r²SCAN predicts that Mg2CdZnSe2S2 [C2] has a softest optical mode frequency at q = 0 (negative if unstable) of 69.90 cm^-1, a mean electronic dielectric constant ε_∞ of 4.891 and a directionally averaged long-wavelength refractive index of 2.211. PET-OMAD-S (machine-learned potential) gives Ca2WSe5 [C2] a softest optical mode frequency at q = 0 (negative if unstable) of 35.54 cm^-1.